When S2I2O11 (space group Pna21, #33) is calculated with r2SCAN+rVV10, the mean Bader basin volume (S) is 3.8 Å³, the mean Bader basin volume (I) is 15.1 Å³ and the mean Bader basin volume (O) is 15.8 Å³.
We ran r2SCAN+rVV10 shifted to the HSE06 gap on InVTe3 (indium vanadium telluride) (space group P21/m, #11) and found that its refractive index at long wavelengths is 3.78, its electronic permittivity is 14.3, its refractive index at 589 nm is 3.78, its birefringence at long wavelengths is 0.336, its birefringence at 589 nm is 0.615 and its onset of direct absorption at 1 per μm is 0.92 eV.
We ran r2SCAN+U on K2PuF7 (potassium plutonium fluoride) (space group C2/c, #15) and found that its energy above hull is 4 meV/atom and its density is 5.08 g/cm³.
When intermetallic WPd12 (space group Im-3, #204) is calculated with r²SCAN, the mean Bader charge (W) is 1.33 e and the mean Bader charge (Pd) is -0.11 e.
We ran r2SCAN+rVV10 on BiSbSe4 (space group C2/m, #12) and found that its density is 6.47 g/cm³, its energy above competing phases is 11 meV/atom and its cohesive energy is 2.98 eV/atom.
We ran r²SCAN on intermetallic W4Al11 (space group P-1, #2) and found that its absorption of a small sphere in water (400 to 700 nm) is 8.8 μm²/μm³ and its absorption of a small sphere in water (700 to 1350 nm) is 3.8 μm²/μm³.
We ran r²SCAN on Pb on AlSb(001) and found that its interface energy is 0.45 J/m².
When TaIrSi (tantalum iridium silicide) (space group Pnma, #62) is calculated with r²SCAN, the elastic constant (C11) is 430 GPa, the elastic constant (C12) is 212 GPa, the elastic constant (C13) is 175 GPa, the elastic constant (C22) is 403 GPa, the elastic constant (C23) is 203 GPa and the elastic constant (C33) is 499 GPa.